Simulation summary

We ran HSE06 on Mn3O2F4 [Pmn21, no. 31] and found that its calculated minimum direct energy gap is 1.27 eV.